r2SCAN predicts that K2RhN2 [P-3m1] has a mean atomic volume of 22.6 A^3/atom.

r2SCAN predicts that La2Ge2NH [Amm2] has a mean atomic volume of 20.5 A^3/atom.